Computed values

According to optB86b-vdW, Cs2Sr2S3 (space group R-3m) has a unit-cell volume (hexagonal axes, 21 atoms) of 710.0 Å³.